DFT results

When pentatitanium trisilicide (Ti₅Si₃) (I4/mcm) is calculated with r²SCAN, the mean on site force constant (Ti) is 163 N/m and the mean on site force constant (Si) is 183 N/m.
When Fr₂PuO₂Cl₄ (C2/m) is calculated with r2SCAN+rVV10, the electron mass (along b) is 7.3 m_e and the electron mass (along c) is 34 m_e.
We ran r2SCAN with HSE06 band edges on a film of indium on N-terminated diamond(110) (remark: this method failed its lab check) and found that its electron barrier is 2.99 eV and its hole barrier is 2.30 eV.
When AlBN₂ (R3m) (under 3 GPa pressure) is calculated with GGA-PBEsol, the lowest optical phonon at the zone centre (negative if imaginary) is 301.6 cm⁻¹, the mean electronic relative permittivity is 4.817, the long-wavelength refractive index (mean over directions) is 2.195 and the birefringence (extraordinary less ordinary index) is -0.010.
When a (011)-oriented YbCoC₂ surface (Amm2) (a half layer of Yb termination above C and, on the other side, a half layer of Yb termination above Co) is calculated with r²SCAN, the mean surface energy is 2.40 J/m² and the mean tensile surface stress averaged over directions is -1.0 N/m.
When the SiGe (Ge content 62.5%)/germanium interface grown on Ge(110) is calculated with HSE06+SOC, the electron barrier from the first layer into the second is 0.0557 eV, the hole barrier from the first layer into the second is -0.243 eV, the calculated first layer's gap is 0.903 eV and the calculated second layer's gap is 0.716 eV.
We ran MACE-MPA-0 (machine-learned potential) on Ag₂CdGeTe₃Se (Cm) and found that its transverse speed of sound in a polycrystal is 1.399 km/s and its elastic Debye temperature is 147.9 K.
When Pt₃Ag (Cmmm) is calculated with r²SCAN, the density is 18.44 g/cm³, the energy above competing phases is 6 meV/atom, the cohesive energy is 5.01 eV/atom and the states at Fermi level is 0.80 per eV per atom.
When VFeAu (P4/nmm) is calculated with GGA-PBEsol, the shear modulus is 51 GPa and the Young's modulus is 141 GPa.
We ran HSE06+SOC on KC₃O₄N₃ (C2/m) and found that its undoped Seebeck coefficient (900 K) is 132 μV/K.
When Na₁₅Sc₂Se₃ (R3̄m) is calculated with r²SCAN, the volume is 33.8 Å³/atom.
We ran r2SCAN+U on HfGeVO6 (P42nm) and found that its gap slope with pressure is 1.5 meV/GPa, its calculated gap slope with log volume is -0.36 eV, its calculated least direct gap slope with log volume is -0.35 eV, its log moment slope with log volume is 0.55 and its hydrostatic bulk modulus is 244 GPa.